Simulation summary

Within MS1, a neutral Se monovacancy (site 4 of 7) in Pt₃SnSSe₇ [P3m1] (supercell size: 36 atoms, reference: pure elements) (remark: doubtful: it includes the strain energy of another functional's geometry) is found to have a formation energy of 1.77 eV.
Within r²SCAN, a neutral Ca monovacancy in cubic CaSiO₃ perovskite (Ca-rich growth conditions) is found to have a formation energy of 8.58 eV.
Within MS0, a neutral S-on-W antisite (next to 6 Se) in WMoSSe2Te [P3m1] (48-atom cell, from the pure elements) (remark: doubtful: it includes the strain energy of another functional's geometry) is found to have a formation energy of 5.66 eV.
Within MACE-MPA-0 (machine-learned potential), a neutral N vacancy (next to 1 Ga, 4 Sc and 1 Y) in Y2Sc5GaN8 [C222] (32-atom cell, from the pure elements) is found to have a formation energy of 2.13 eV.
Within r²SCAN, a neutral O monovacancy in Bi₂Sr₂O₅ [Pnma] (4c site (0.26, 0.25, 0.63), under O-rich conditions) is found to have a formation energy of 2.99 eV.
A neutral O vacancy in Pr2Pd2O7 [Fd-3m] (O-rich) was studied in r²SCAN, where its formation energy equals 2.47 eV.
Within DFT-LDA, neutral interstitial I in AgCa₂O₆I [R3] (supercell size: 30 atoms, reference: pure elements) (remark: doubtful: it includes the strain energy of another functional's geometry) is found to have a formation energy of 1.28 eV.
A neutral Ge vacancy in Co6Al5Ge [Cmmm] (Ge-rich) was studied in r²SCAN (remark: ends as Co on Ge's site beside a vacancy of Co), where its formation energy equals 1.90 eV.
A neutral Sb-on-P antisite in ordered In₀.₅Ga₀.₅P₀.₅Sb₀.₅ [I2₁2₁2₁] (supercell size: 32 atoms, reference: pure elements) was studied in PET-OMAD-S (machine-learned potential), where its formation energy equals 0.55 eV.
Within rVV10, a neutral Sn-on-Te antisite (site 2 of 2) in ordered SnS₀.₇₅Se₀.₇₅Te₀.₅ [Pm] (supercell size: 24 atoms, reference: pure elements) (remark: doubtful: a reported test of magnetic order or of stability may not show what is said of it) is found to have a formation energy of -0.75 eV.
A neutral O monovacancy (next to 1 Cd and 3 Mg) in ZnMg₄CdO₆ [Cm] (supercell size: 36 atoms, reference: pure elements) was studied in r²SCAN, where its formation energy equals 4.88 eV.
Within r2SCAN+rVV10, a neutral Ge monovacancy in GeSe₂ [Ibam] (Ge-rich growth conditions) is found to have a formation energy of 2.67 eV.
Within r²SCAN, a neutral Al monovacancy in AlCdCuS₃ [Cm] (supercell size: 36 atoms, reference: pure elements) is found to have a formation energy of 4.57 eV.
A neutral Sr vacancy in SrY2Te4 [P2/m] (28-atom cell, from the pure elements) was studied in MACE-MPA-0+D3(BJ) (machine-learned potential), where its formation energy equals 4.31 eV.
Within r2SCAN+D3(BJ)-ATM, a neutral Ti monovacancy (site 4 of 4) in AlCu₃Ti₄ [P4mm] (supercell size: 32 atoms, reference: pure elements) is found to have a formation energy of 2.89 eV.
Within MS-PBEl, the neutral B interstitial in InZr₃Hf₃ [P6₃/m] (supercell size: 28 atoms, reference: pure elements) (remark: doubtful: it includes the strain energy of another functional's geometry) is found to have a formation energy of -0.83 eV.
A neutral Au vacancy (next to 4 Au, 3 Cu and 5 Pd) in Pd3Au4Cu [C2/m] (32-atom cell, from the pure elements) was studied in r2SCAN+SOC (remark: doubtful: it includes the strain energy of another functional's geometry), where its formation energy equals 1.37 eV.
A neutral In vacancy (site 5 of 5) in In5GaP3As3 [Cm] (36-atom cell, from the pure elements) was studied in r²SCAN (remark: doubtful), where its formation energy equals 4.14 eV.
A neutral O monovacancy (2-fold site) in TiZnO₃ [P1̄] (supercell size: 30 atoms, reference: pure elements) was studied in GGA-PBEsol (remark: doubtful: a label or description may not fit the structure that was computed), where its formation energy equals 4.48 eV.
Within r2SCAN+D3(BJ), a neutral As monovacancy (site 1 of 4) in Ga₄BAs₄Sb [R3m] (supercell size: 40 atoms, reference: pure elements) is found to have a formation energy of 2.05 eV.
Within r2SCAN+rVV10+SOC, a neutral Ga-on-Cu antisite (8-fold site) in Ga₄Cu₃La [P4/mmm] (supercell size: 32 atoms, reference: pure elements) (remark: doubtful: it includes the strain energy of another functional's geometry) is found to have a formation energy of 0.42 eV.
The neutral B interstitial in Zn₂Pt₉Hf [P4/mmm] (supercell size: 24 atoms, reference: pure elements) was studied in GGA-PBEsol, where its formation energy equals -0.14 eV.
A neutral La monovacancy in Ir₂Ta₂La [I4/mmm] (supercell size: 25 atoms, reference: pure elements) was studied in HSE (remark: doubtful: it includes the strain energy of another functional's geometry), where its formation energy equals 4.57 eV.
A neutral Ge monovacancy in Al₄RhYGe₂ [R3̄m] (supercell size: 32 atoms, reference: pure elements) was studied in PET-OMAD-S (machine-learned potential), where its formation energy equals 2.12 eV.